DFT results

Compound & Space group & Functional & Result & lab value \\
\hline
Te3Cl2 & #14 & r²SCAN+rVV10 shifted to the HSE06 gap & RI at 589 nm (vibration direction 22° from a) 3.39; nb(589 nm) 4.34; n at 589 nm along the indicatrix axis 50° from the crystallographic c axis 6.26 & - \\
C8H8F6N2O4S2 & Cc & r²SCAN+rVV10 shifted to the HSE06 gap & RI at 589 nm (vibration direction 6° from a) 1.58; nb(589 nm) 1.61; refractive index at 589 nm for light polarized nearly perpendicular to the ab plane 1.65 & - \\
AuCs4H3 & #47 & r²SCAN+rVV10 shifted to the HSE06 gap & refractive index na at 589 nm 1.97; nb(589 nm) 1.96; refractive index n in the crystallographic c direction at λ = 589 nm 1.95 & - \\
Ag2F5 & #2 & r²SCAN shifted to the HSE06 gap & n (λ = 589 nm, E at 34° to b) 2.31; RI at 589 nm (vibration direction 49° from a) 3.43; refractive index n in the crystallographic c direction at λ = 589 nm 4.12 & - \\
V2Ni3Se8 & #55 & r²SCAN shifted to the HSE06 gap & refractive index na at 589 nm 3.79; nb(589 nm) 3.29; refractive index n in the crystallographic c direction at λ = 589 nm 4.27 & - \\
NiBaNaH3 & #194 & r²SCAN shifted to the HSE06 gap & refractive index at 589 nm (E ⊥ c) 2.59; refractive index n in the crystallographic c direction at λ = 589 nm 3.59 & - \\
PrSBr & P21/c & r²SCAN+rVV10 shifted to the HSE06 gap & index of refraction at 589 nm approximately perpendicular to the bc-plane 2.23; n at 589 nm along the indicatrix axis 3° from the crystallographic c axis 2.36; nb(589 nm) 2.39 & - \\
Fr2RbTaPo4 & I-42m & r²SCAN shifted to the HSE06 gap + SOC & refractive index at 589 nm (E ⊥ c) 2.85; refractive index n in the crystallographic c direction at λ = 589 nm 2.88 & - \\
MnO5P & #15 & r²SCAN+U shifted to the HSE06 gap & n (λ = 589 nm, E at 6° to b) 2.26; RI at 589 nm (vibration direction 6° from a) 2.31; refractive index at 589 nm for light polarized nearly perpendicular to the ab plane 2.37 & - \\
Au2HgO4 & #88 & r²SCAN shifted to the HSE06 gap & refractive index at 589 nm (E ⊥ c) 2.76; refractive index n in the crystallographic c direction at λ = 589 nm 2.94 & - \\
Cu3ErPb2Sr2O8 & #123 & r²SCAN shifted to the HSE06 gap & refractive index at 589 nm (E ⊥ c) 2.83; refractive index n in the crystallographic c direction at λ = 589 nm 2.50 & - \\
V2O5 & #12 & r²SCAN shifted to the HSE06 gap & nb(589 nm) 2.27; n at 589 nm along the indicatrix axis 42° from the crystallographic c axis 2.29; RI at 589 nm (vibration direction 42° from a) 2.43 & V2O5 (Pmmn): refractive index 2.42 \\
UCaK2Se4 & #10 & r²SCAN+rVV10 shifted to the HSE06 gap & n at 589 nm along the indicatrix axis 39° from the crystallographic c axis 2.11; RI at 589 nm (vibration direction 21° from a) 2.26; nb(589 nm) 2.32 & - \\